DFT results

CuCaSF (space group #129)
functional: r2SCAN
unit cell volume (8 atoms): 120.0 Å³
volume per atom: 15.00 Å³

Sr2IrPtSn2 (space group Pmc21)
functional: r2SCAN
unit cell volume (Z = 2): 288.5 Å³

Lu2In (space group Pnma)
functional: r2SCAN
unit cell volume (12 atoms): 315.4 Å³
volume per atom: 26.28 Å³

CrMgSiO5 (space group #15)
functional: r2SCAN+U
unit cell volume (Z = 4): 325.1 Å³

AlGa2AsSe3 (space group #8)
functional: PBEsol
unit cell volume (Z = 2): 336.6 Å³

SnHgNa2Se2S2 (space group #5)
functional: SevenNet-0 (machine-learned potential)
unit cell volume: 478.4 Å³
number of atoms in the cell: 16

sodium thallium chloride (NaTlCl2) (space group #63)
functional: r2SCAN+rVV10
unit cell volume: 422.2 Å³
number of formula units Z: 4

Al6NP5 (space group #156)
functional: PET-MAD-S 1.6 (machine-learned potential)
unit cell volume: 224.8 Å³
number of formula units Z: 1

iridium nickel germanide (IrNiGe) (space group #194)
functional: PBE
unit cell volume (6 atoms): 82.93 Å³

orthorhombic SZO (space group #62)
functional: PBEsol
unit cell volume: 273.4 Å³
number of formula units Z: 4

molybdenum rhenium sulfide (MoReS4) (space group #187)
functional: LDA
unit cell volume: 99.67 Å³
number of formula units Z: 1
volume per atom: 16.61 Å³

B2Al3In3Sb4As4 (space group #5)
functional: r2SCAN
unit cell volume: 805.6 Å³
number of formula units Z: 2

cubic molybdenum monocarbide
functional: r2SCAN
unit cell volume: 82.88 Å³
number of atoms in the cell: 8
volume per atom: 10.36 Å³

LaYInGa (space group F-43m)
functional: r2SCAN
unit cell volume: 429.4 Å³
number of formula units Z: 4

barium iron tantalate (space group #123)
functional: MACE-MPA-0 (machine-learned potential)
remark: not the ground state
unit cell volume (Z = 1): 139.4 Å³

Zn5HgS4Te2 (space group #146)
functional: LDA
unit cell volume (hexagonal axes, 36 atoms): 793.5 Å³